First-principles data

Within DFT (r2SCAN), Ti6ZnIn (P4/mmm, No. 123) is found to have a formation energy from the elements of -0.1 eV atom⁻¹.

Within DFT (r2SCAN), Fe3IrPt6 (P21/m, No. 11) is found to have a formation energy from the elements of -0.2 eV atom⁻¹.

MgInSi (P-3m1) was studied in DFT (r2SCAN), where its formation energy from the elements equals 0.0 eV atom⁻¹.

W2Ni3P (R-3m, No. 166) was studied in DFT (r2SCAN), where its formation energy from the elements equals -0.2 eV atom⁻¹.

Within MACE-MPA-0 (machine-learned potential), CoMg (Pm-3m) is found to have a formation energy from the elements of 0.2 eV atom⁻¹.

In3GaAs4 (R-3m) was studied in MACE-MPA-0 (machine-learned potential), where its formation energy from the elements equals 0.0 eV atom⁻¹.

Within DFT (r2SCAN), V7Au (I4/mmm, No. 139) is found to have a formation energy from the elements of -0.1 eV atom⁻¹.

Within DFT (r2SCAN), MgNpTiO6 (P-31c, No. 163) is found to have a formation energy from the elements of -3.1 eV atom⁻¹.